Calculated properties

* tetragonal Cs2TlVSe4 (space group No. 121): PET-OMAD-S+D3(BJ) (machine-learned potential) (remark: without LO-TO splitting) highest Γ-point phonon frequency 384 cm-1
* monoclinic Bi3TiNbO9 (space group No. 4): r2SCAN meta-GGA (remark: without LO-TO splitting) highest Γ-point phonon frequency 828 cm-1
* L10 CoPt: DFT-LDA (remark: without LO-TO splitting) highest Γ-point phonon frequency 234 cm-1
* ZrSnS3Te (space group P3m1): rVV10 (remark: without LO-TO splitting) highest Γ-point phonon frequency 312 cm-1
* rhombohedral InScAl3N5 (space group No. 160), cell parameters taken from InGaAl3N5: DFT (PBEsol) (remark: without LO-TO splitting) highest Γ-point phonon frequency 850 cm-1
* cubic Laves phase SrAl2: r2SCAN meta-GGA (remark: without LO-TO splitting) highest Γ-point phonon frequency 289 cm-1
* tetragonal Ca4InO5 (space group No. 87): r2SCAN meta-GGA (remark: has imaginary modes; without LO-TO splitting) highest Γ-point phonon frequency 385 cm-1
* In2Al5P3Sb4 (space group R3m): DFT (PBEsol) (remark: without LO-TO splitting) highest Γ-point phonon frequency 422 cm-1
* rhombohedral TlAu2Sb (space group No. 166): PET-OMAD-S (machine-learned potential) (remark: without LO-TO splitting) highest Γ-point phonon frequency 109 cm-1
* tetragonal LaRh2Si2N (space group No. 139): SevenNet-l3i5 (machine-learned potential) (remark: without LO-TO splitting) highest Γ-point phonon frequency 762 cm-1
* rhombohedral PbZn4S4Te (space group No. 160): r2SCAN meta-GGA (remark: without LO-TO splitting) highest Γ-point phonon frequency 336 cm-1
* RbYS2 (space group P63/mmc): PET-OMat-S (machine-learned potential) (remark: without LO-TO splitting) highest Γ-point phonon frequency 300 cm-1
* monoclinic CdPb3Sn2S6 (space group No. 6), 6 GPa: SevenNet-0 (machine-learned potential) (remark: without LO-TO splitting) highest Γ-point phonon frequency 256 cm-1
* C2H12Ga2N2 (space group P21/c), at 4 GPa: PET-OMat-S+D3(BJ) (machine-learned potential) (remark: without LO-TO splitting) highest Γ-point phonon frequency 3297 cm-1
* rhombohedral Sr3BiRhO6 (space group No. 167): r2SCAN meta-GGA (remark: without LO-TO splitting) highest Γ-point phonon frequency 537 cm-1
* cubic VW (space group No. 227): r2SCAN meta-GGA (remark: without LO-TO splitting) highest Γ-point phonon frequency 293 cm-1